Ru1 Si2 (P4/mmm, No. 123) was studied in r2SCAN, where its conventional cell volume equals 42.89 Å³ and its number of formula units Z equals 1.